Computed values

In7Ir2Y [I4/mmm] | DFT-r2SCAN | unscreened intraband plasma energy: 5.02 eV | smallest principal value of unscreened ħω_p: 4.59 eV | ħω of the lowest plasmon: 12.86 eV | plasmonic quality factor −ε1/ε2 at 633 nm: 0.07 | solar absorptance of an opaque sample: 39 % | visible light transmission (VLT) through a 10 nm film: 25 %
Ca3Pd4Bi2 [C2/m] | DFT-r2SCAN | unscreened intraband plasma energy: 2.96 eV | smallest principal value of unscreened ħω_p: 0.79 eV | ħω of the lowest plasmon: 10.71 eV | plasmonic quality factor −ε1/ε2 at 633 nm: 0.10 | solar absorptance of an opaque sample: 47 % | visible light transmission (VLT) through a 10 nm film: 33 %
BiAg5Ba6 [Immm] | DFT-r2SCAN | unscreened intraband plasma energy: 2.51 eV | smallest principal value of unscreened ħω_p: 2.15 eV | ħω of the lowest plasmon: 8.77 eV | solar absorptance of an opaque sample: 53 % | visible light transmission (VLT) through a 10 nm film: 41 % | width of the photon-energy range with hyperbolic dispersion: 0.00 eV
iron monoaluminide [P4/mmm] | DFT-r2SCAN | unscreened intraband plasma energy: 4.71 eV | smallest principal value of unscreened ħω_p: 4.58 eV | ħω of the lowest plasmon: 19.16 eV | solar absorptance of an opaque sample: 46 % | visible light transmission (VLT) through a 10 nm film: 30 % | width of the photon-energy range with hyperbolic dispersion: 0.00 eV
RuBaN3 [Cmcm] | DFT-r2SCAN | unscreened intraband plasma energy: 3.11 eV | smallest principal value of unscreened ħω_p: 1.02 eV | plasmonic quality factor −ε1/ε2 at 633 nm: 0.19 | solar absorptance of an opaque sample: 49 % | visible light transmission (VLT) through a 10 nm film: 38 % | width of the photon-energy range with hyperbolic dispersion: 0.50 eV
AgPt4La2As3 [P-4m2] | DFT-r2SCAN | unscreened intraband plasma energy: 3.51 eV | smallest principal value of unscreened ħω_p: 2.33 eV | ħω of the lowest plasmon: 13.09 eV | solar absorptance of an opaque sample: 50 % | visible light transmission (VLT) through a 10 nm film: 28 % | width of the photon-energy range with hyperbolic dispersion: 0.00 eV
InAgRhSc [F-43m] | DFT-r2SCAN | unscreened intraband plasma energy: 5.40 eV | ħω of the lowest plasmon: 6.28 eV | plasmonic quality factor −ε1/ε2 at 633 nm: 0.01 | solar absorptance of an opaque sample: 43 % | visible light transmission (VLT) through a 10 nm film: 36 % | mean interband ε″ (800–2500 nm): 24
AgCa2 [C2/m] | DFT-r2SCAN | unscreened intraband plasma energy: 4.06 eV | smallest principal value of unscreened ħω_p: 3.70 eV | ħω of the lowest plasmon: 4.06 eV | energy width of the transparent range above the plasmon: 0.00 eV | plasmonic quality factor −ε1/ε2 at 633 nm: 1.9 | solar absorptance of an opaque sample: 24 %
Sr2Pt3AlGe4 [P-4m2] | DFT-r2SCAN | unscreened intraband plasma energy: 4.83 eV | smallest principal value of unscreened ħω_p: 3.41 eV | ħω of the lowest plasmon: 13.86 eV | plasmonic quality factor −ε1/ε2 at 633 nm: 0.31 | solar absorptance of an opaque sample: 41 % | visible light transmission (VLT) through a 10 nm film: 38 %
UNi2P2 [I4/mmm] | DFT-r2SCAN | unscreened intraband plasma energy: 2.36 eV | ħω of the lowest plasmon: 17.73 eV | plasmonic quality factor −ε1/ε2 at 633 nm: 0.11 | solar absorptance of an opaque sample: 45 % | visible light transmission (VLT) through a 10 nm film: 29 % | mean interband ε″ (800–2500 nm): 41
Ni8AlGe2 [Immm] | DFT-r2SCAN | unscreened intraband plasma energy: 3.84 eV | smallest principal value of unscreened ħω_p: 3.27 eV | ħω of the lowest plasmon: 18.09 eV | plasmonic quality factor −ε1/ε2 at 633 nm: 0.65 | solar absorptance of an opaque sample: 36 % | visible light transmission (VLT) through a 10 nm film: 31 %
Ta2CsS4 [Pnnm] | r2SCAN+rVV10 | unscreened intraband plasma energy: 2.29 eV | smallest principal value of unscreened ħω_p: 0.18 eV | ħω of the lowest plasmon: 1.01 eV | interband transition threshold: 2.28 eV | energy width of the transparent range above the plasmon: 1.27 eV | solar absorptance of an opaque sample: 74 %
BiCdSb [C2] | r2SCAN+rVV10 | unscreened intraband plasma energy: 1.74 eV | smallest principal value of unscreened ħω_p: 0.84 eV | ħω of the lowest plasmon: 12.14 eV | plasmonic quality factor −ε1/ε2 at 633 nm: 0.10 | solar absorptance of an opaque sample: 34 % | visible light transmission (VLT) through a 10 nm film: 12 %
Ga2NiNd [Cmmm] | DFT-r2SCAN | unscreened intraband plasma energy: 4.55 eV | smallest principal value of unscreened ħω_p: 2.36 eV | ħω of the lowest plasmon: 13.65 eV | plasmonic quality factor −ε1/ε2 at 633 nm: 0.19 | solar absorptance of an opaque sample: 44 % | visible light transmission (VLT) through a 10 nm film: 36 %
AlNi2Sc [P6_3/mmc] | DFT-r2SCAN | unscreened intraband plasma energy: 3.92 eV | smallest principal value of unscreened ħω_p: 3.22 eV | ħω of the lowest plasmon: 6.56 eV | solar absorptance of an opaque sample: 46 % | visible light transmission (VLT) through a 10 nm film: 30 % | width of the photon-energy range with hyperbolic dispersion: 0.11 eV
ZnAu4Ba2Si3 [P-4m2] | DFT-r2SCAN | unscreened intraband plasma energy: 4.54 eV | smallest principal value of unscreened ħω_p: 3.99 eV | ħω of the lowest plasmon: 12.04 eV | plasmonic quality factor −ε1/ε2 at 633 nm: 0.05 | solar absorptance of an opaque sample: 41 % | visible light transmission (VLT) through a 10 nm film: 26 %
Pt2Rh3Y8 [Cmmm] | DFT-r2SCAN | unscreened intraband plasma energy: 3.41 eV | smallest principal value of unscreened ħω_p: 3.02 eV | ħω of the lowest plasmon: 11.43 eV | plasmonic quality factor −ε1/ε2 at 633 nm: 0.28 | solar absorptance of an opaque sample: 46 % | visible light transmission (VLT) through a 10 nm film: 38 %
TaHf3Sc2N6 [C2/m] | DFT-r2SCAN | unscreened intraband plasma energy: 5.91 eV | smallest principal value of unscreened ħω_p: 4.86 eV | ħω of the lowest plasmon: 3.11 eV | energy width of the transparent range above the plasmon: 0.20 eV | plasmonic quality factor −ε1/ε2 at 633 nm: 4.1 | solar absorptance of an opaque sample: 18 %
PdScSi2 [Cmcm] | DFT-r2SCAN | unscreened intraband plasma energy: 4.38 eV | smallest principal value of unscreened ħω_p: 2.70 eV | ħω of the lowest plasmon: 17.53 eV | solar absorptance of an opaque sample: 45 % | visible light transmission (VLT) through a 10 nm film: 27 % | width of the photon-energy range with hyperbolic dispersion: 0.00 eV
In3AuMg12 [P4/mmm] | DFT-r2SCAN | unscreened intraband plasma energy: 6.64 eV | smallest principal value of unscreened ħω_p: 5.82 eV | ħω of the lowest plasmon: 11.30 eV | plasmonic quality factor −ε1/ε2 at 633 nm: 2.0 | solar absorptance of an opaque sample: 16 % | visible light transmission (VLT) through a 10 nm film: 22 %
Al2Pt3Pd3 [Pmmm] | DFT-r2SCAN | unscreened intraband plasma energy: 4.90 eV | smallest principal value of unscreened ħω_p: 4.67 eV | solar absorptance of an opaque sample: 38 % | visible light transmission (VLT) through a 10 nm film: 14 % | width of the photon-energy range with hyperbolic dispersion: 0.00 eV | mean interband ε″ (800–2500 nm): 28
Zn4Cu5Pd [C2/m] | DFT-r2SCAN | unscreened intraband plasma energy: 7.87 eV | smallest principal value of unscreened ħω_p: 7.40 eV | ħω of the lowest plasmon: 10.96 eV | plasmonic quality factor −ε1/ε2 at 633 nm: 2.2 | solar absorptance of an opaque sample: 20 % | visible light transmission (VLT) through a 10 nm film: 43 %
Al6Zr2Y [P6/mmm] | DFT-r2SCAN | unscreened intraband plasma energy: 4.48 eV | smallest principal value of unscreened ħω_p: 2.73 eV | ħω of the lowest plasmon: 15.83 eV | solar absorptance of an opaque sample: 46 % | visible light transmission (VLT) through a 10 nm film: 25 % | width of the photon-energy range with hyperbolic dispersion: 0.00 eV
AlSr4Ge3 [Pmm2] | DFT-r2SCAN | unscreened intraband plasma energy: 2.18 eV | smallest principal value of unscreened ħω_p: 0.50 eV | ħω of the lowest plasmon: 11.74 eV | solar absorptance of an opaque sample: 60 % | visible light transmission (VLT) through a 10 nm film: 31 % | width of the photon-energy range with hyperbolic dispersion: 0.33 eV
In5Ga3 [Cmmm] | DFT-r2SCAN | unscreened intraband plasma energy: 9.52 eV | smallest principal value of unscreened ħω_p: 8.91 eV | ħω of the lowest plasmon: 11.79 eV | plasmonic quality factor −ε1/ε2 at 633 nm: 3.0 | solar absorptance of an opaque sample: 8 % | visible light transmission (VLT) through a 10 nm film: 12 %
Ga2Ru3Mg3B [P-62m] | DFT-r2SCAN | unscreened intraband plasma energy: 3.04 eV | smallest principal value of unscreened ħω_p: 2.64 eV | ħω of the lowest plasmon: 18.83 eV | solar absorptance of an opaque sample: 47 % | visible light transmission (VLT) through a 10 nm film: 27 % | width of the photon-energy range with hyperbolic dispersion: 0.00 eV
CsCl-type BiTh | r2SCAN+rVV10 | unscreened intraband plasma energy: 3.36 eV | ħω of the lowest plasmon: 8.58 eV | solar absorptance of an opaque sample: 50 % | visible light transmission (VLT) through a 10 nm film: 16 % | mean interband ε″ (800–2500 nm): 17
ZnAu9Ag2 [P4/mmm] | DFT-r2SCAN | unscreened intraband plasma energy: 7.58 eV | smallest principal value of unscreened ħω_p: 7.42 eV | plasmonic quality factor −ε1/ε2 at 633 nm: 4.4 | solar absorptance of an opaque sample: 19 % | visible light transmission (VLT) through a 10 nm film: 59 % | width of the photon-energy range with hyperbolic dispersion: 0.00 eV
Pt3Pd [Cmmm] | DFT-r2SCAN | unscreened intraband plasma energy: 7.68 eV | smallest principal value of unscreened ħω_p: 7.49 eV | plasmonic quality factor −ε1/ε2 at 633 nm: 1.2 | solar absorptance of an opaque sample: 19 % | visible light transmission (VLT) through a 10 nm film: 18 % | width of the photon-energy range with hyperbolic dispersion: 0.00 eV
Mn4V5Ti [P4/mmm] | DFT-r2SCAN | unscreened intraband plasma energy: 3.88 eV | smallest principal value of unscreened ħω_p: 2.70 eV | ħω of the lowest plasmon: 15.70 eV | solar absorptance of an opaque sample: 45 % | visible light transmission (VLT) through a 10 nm film: 24 % | width of the photon-energy range with hyperbolic dispersion: 0.00 eV
RuMoNb [P4/nmm] | DFT-r2SCAN | unscreened intraband plasma energy: 4.61 eV | smallest principal value of unscreened ħω_p: 4.19 eV | ħω of the lowest plasmon: 11.17 eV | plasmonic quality factor −ε1/ε2 at 633 nm: 0.01 | solar absorptance of an opaque sample: 35 % | visible light transmission (VLT) through a 10 nm film: 10 %
Ca2AgZnN [P21/m] | DFT-r2SCAN | unscreened intraband plasma energy: 3.33 eV | smallest principal value of unscreened ħω_p: 1.79 eV | ħω of the lowest plasmon: 9.50 eV | solar absorptance of an opaque sample: 50 % | visible light transmission (VLT) through a 10 nm film: 44 % | width of the photon-energy range with hyperbolic dispersion: 0.38 eV